Q: What does r2SCAN with spin–orbit coupling give for monoclinic Cu2SnS3 (remark: The undoped crystal's own electrons and holes change the coefficient by 10 μV/K or more up to 10¹⁹ per cm³ at 300 K, up to 10²⁰ at 600 K and up to 10²⁰ at 900 K, and the second set's often at heavier doping and lower temperature too. Those values, of which some even have their sign reversed, hang on the gap, and on giving electrons and holes the same relaxation time. r2SCAN usually makes a gap too narrow. HSE06 gives these bands a gap of 0.57 eV)?
A: The intrinsic charge-carrier density (ni, 300 K) is 3.6e+18 cm^-3, the intrinsic charge-carrier density (ni, 600 K) is 1.5e+19 cm^-3 and the intrinsic charge-carrier density (ni, 900 K) is 4.3e+19 cm^-3.

Task: estimate the DFT-r2SCAN result for orthorhombic InWO4 [Pnma, no. 62].
Answer: modulus of rigidity 13 GPa and elastic modulus 31 GPa

Task: estimate the r2SCAN with spin–orbit coupling result for holes in Rb2Zn3S4 [Ibam].
Answer: absolute Seebeck coefficient S(T = 900 K) at doping level N = 1e+18 cm⁻³ 818 μV K⁻¹, absolute Seebeck coefficient S(T = 900 K) at doping level N = 1e+19 cm⁻³ 619 μV K⁻¹, absolute Seebeck coefficient S(T = 900 K) at doping level N = 1e+20 cm⁻³ 421 μV K⁻¹ and absolute Seebeck coefficient S(T = 900 K) at doping level N = 1e+21 cm⁻³ 222 μV K⁻¹

Q: What does DFT-r2SCAN give for orthorhombic Zr5Ru6Ga [Immm, no. 71]?
A: The CIE 1976 lightness is 76, the a* is 2, the CIELAB b* (+ yellow, − blue) is -1 and the C*ab is 2.

Task: estimate the DFT-r2SCAN result for La3ZnCl3 [I4132].
Answer: ratio of the two largest principal plasma energies (smaller/larger) 1, integrated solar absorptance A_sol of an optically flat surface 65 %, luminous transmittance in daylight (10 nm film) 67 %, −ε′/ε″ (633 nm) 0.00, reflectivity at 633 nm 26 % and reflectance contrast between polarisations at 633 nm 0 points

Q: What does DFT-r2SCAN give for tetragonal Ti3Mn2Cu [P4/mmm, no. 123]?
A: The net spin moment is 0.3 μB/atom.

Q: What does DFT-r2SCAN give for orthorhombic CaAl2Se2S2(001) [Cccm, no. 66] (top layer a half layer of Ca, then Se, from the bulk band edges)?
A: The surface electron affinity χ is 1.2 eV.

Q: What does DFT-HSE06 give for hexagonal Y3CBi(10-10) [P6_3/mmc, no. 194] (slab thickness = 11.7 Å)?
A: The density of states within about 0.2 eV of the Fermi energy is 0.663 states/eV per atom.